Simulation summary

Crystal; Space group; Method; Canting angle [°]; Weak moment per magnetic atom [μB]
LaMoO3; Pnma; r2SCAN with spin-orbit coupling; 1.32; 0.056